Computed values

alpha-tungsten trioxide (space group #130) by BLYP → unit cell volume (16 atoms) 234.2 Å³
InScO2 (space group #166) by DFT-HSE06 → unit cell volume (hexagonal axes, Z = 3) 182.9 Å³
praseodymium cobaltite (space group #167) by r²SCAN+U → unit cell volume (hexagonal axes, Z = 6) 329.4 Å³
KMgSbBr5Cl (space group P1) by DFT-r2SCAN → unit cell volume (Z = 1) 305.2 Å³, volume per atom 33.91 Å³
ordered Mg0.75Zn0.25O (space group #160) by MACE-MPA-0+D3(BJ) (machine-learned potential) → unit cell volume (hexagonal axes, 48 atoms) 459.6 Å³
CrFeP2 (space group #164) by MACE-MPA-0 (machine-learned potential) → unit cell volume (Z = 1) 47.60 Å³
WMoTe4 (space group Cm) by PBE+D3(BJ) → unit cell volume (12 atoms) 292.7 Å³
Mn2FeAl3 (space group P-3m1) by DFT-PBEsol → unit cell volume (Z = 1) 72.84 Å³
Sr4CuO5 (space group #87) by DFT-PBEsol → unit cell volume (Z = 2) 305.7 Å³
LiH (space group Fm-3m) by DFT-PBEsol → unit cell volume (8 atoms) 64.09 Å³, volume per atom 8.011 Å³
Cr3B4 (space group Immm) by PET-MAD-S 1.6 (machine-learned potential) → unit cell volume (14 atoms) 108.9 Å³, volume per atom 7.781 Å³
Zn4Mg2Se4TeS (space group Cm) by DFT-r2SCAN → unit cell volume (24 atoms) 584.0 Å³, volume per atom 24.33 Å³
RbKZnF4 (space group #107) by DFT-r2SCAN → unit cell volume 224.3 Å³, number of formula units Z 2
ordered Ga0.5Al0.5Sb (space group #25) by PET-OMAD-S+D3(BJ) (machine-learned potential) → unit cell volume (12 atoms) 334.2 Å³, volume per atom 27.85 Å³
La12Al7Si (space group I4/mcm) by DFT-r2SCAN → unit cell volume 2440 Å³, number of atoms in the cell 80, volume per atom 30.50 Å³
Co4Ga (space group #87) by DFT-r2SCAN → unit cell volume 113.9 Å³, number of formula units Z 2
MoPF6 (space group #148) by MACE-MPA-0 (machine-learned potential) (remark: doubtful: it relaxed to a cell whose proportions differ from the given one's by over 8%) → unit cell volume (hexagonal axes) 398.4 Å³, number of formula units Z 3, volume per atom 16.60 Å³
Rb2OsBr2Cl4 (space group #69) by r²SCAN+rVV10 → unit cell volume 1008 Å³, number of formula units Z 4
Mg5SSe4 (space group I4/mmm) by DFT-HSE06 → unit cell volume 397.0 Å³, number of atoms in the cell 20, volume per atom 19.85 Å³
Nb2AlC MAX phase by DFT-PBE → unit cell volume (8 atoms) 117.1 Å³
BaFeTe3 (space group #64) by DFT-r2SCAN → unit cell volume 1431 Å³, number of atoms in the cell 40
BaCa3ZnAg (space group #44) by PET-OMAD-S (machine-learned potential) → unit cell volume 764.6 Å³, number of atoms in the cell 24, volume per atom 31.86 Å³
ZrCl4 (space group P2/c) by r²SCAN+D3(BJ) → unit cell volume (Z = 2) 273.9 Å³, volume per atom 27.39 Å³
lanthanum selenite (space group #2) by DFT-r2SCAN → unit cell volume 445.8 Å³, number of atoms in the cell 28